First-principles data

cerium monosilicide (#62); DFT-r2SCAN; Ce 5d orbital occupancy per atom: 2.3; normalized first moment of the occupied Ce 5d projected density of states about EF: -2.04 eV; Ce 4f orbital occupancy per atom: 1.1; normalized first moment of the occupied Ce 4f projected density of states about EF: -0.36 eV; Si 3p orbital occupancy per atom: 2.8; normalized first moment of the occupied Si 3p projected density of states about EF: -2.78 eV
Ti4NiSi (P4/mcc); DFT-r2SCAN; unsigned quadrupole coupling constant (QCC) of Ni: 3.89 MHz; position of the highest-frequency peak in the nickel NQR spectrum: 1.94 MHz; Vzz at the Si nucleus: 3.78 ×10²¹ V/m²; Si-site field-gradient asymmetry parameter: 0.00
Pd5AuBi4 (#71), at 8 GPa; PET-OMat-S (machine-learned potential); V/N: 20 Å^3/atom
ordered Hg0.2Cd0.8Te (#160); HSE06+D3; V/N: 34 Å^3/atom